Within DFT-PBEsol, tetragonal CaTiO3 in I4/mcm is found to have a volume of the unit cell (20 atoms) of 221.1 Å³.
Am1 Br1 F1 in P4/nmm, No. 129 was studied in DFT-r2SCAN, where its conventional cell volume (Z = 2) equals 130.0 Å³.